## ZrSnGe2O7 (C2, no. 5)
r²SCAN results
energy above hull: 94 meV/atom
cohesive energy: 5.52 eV/atom
density: 5.16 g/cm³
formation energy with spin-orbit coupling: -2.188 eV/atom

## PtGe2(101)/YNiSb(100)
r²SCAN+rVV10 results
shortest distance across: 2.39 Å
interface dipole: 0.90 eV

## HfTiO4 (P21212, no. 18), valence-band holes
HSE06 + spin-orbit coupling results
highest power factor over relaxation time (300 K): 17 ×10¹⁰ W/(m K² s)
highest power factor over relaxation time (600 K): 38 ×10¹⁰ W/(m K² s)
highest power factor over relaxation time (900 K): 47 ×10¹⁰ W/(m K² s)

## K3AgHg2F9 (P-3m1, no. 164)
r²SCAN results
computed band gap: 0.00 eV

## Hf2SnS3Se3 (P3m1)
DD-RSH-CAM+SOC results
computed smallest direct gap: 1.783 eV

## NaPuAsO (P4/nmm, no. 129)
r²SCAN results
site moments (Pu): 3.94 μB
site moments (As): -0.27 μB
site moments (O): -0.06 μB

## C14H8Te2 (P21/c, no. 14)
rVV10 results
remark: without LO-TO splitting
highest zone-center phonon frequency: 3112 cm-1

## SmMn6Sn6 (P6/mmm), (0001) surface
r²SCAN results
work function: 4.67 eV

## YIrPO (P4/nmm, no. 129)
r²SCAN results
volume: 15.6 Å³/atom

## HfCoZn (Cmcm, no. 63)
r²SCAN results
resistivity times mean free path along worst axis: 21.7 ×10⁻¹⁶ Ω m²

## CaWO4 (P2/c, no. 13)
r²SCAN results
hydrostatic bulk modulus: 68.2 GPa
expt.: CaWO4 (I41/a): bulk modulus = 78 GPa

## Ag4Bi3InS8 (R-3m)
r²SCAN results
reflectance (450 nm): 52 %
reflectance (550 nm): 47 %
reflectance (633 nm): 43 %
reflectance (650 nm): 44 %